r2SCAN gives neodymium hydroxychloride in P21/m, no. 11 a 1D u_rms(Nd) at 298 K of 0.080 Å, a 1D u_rms(O) at 298 K of 0.093 Å, a 1D u_rms(H) at 298 K of 0.168 Å and a 1D u_rms(Cl) at 298 K of 0.110 Å.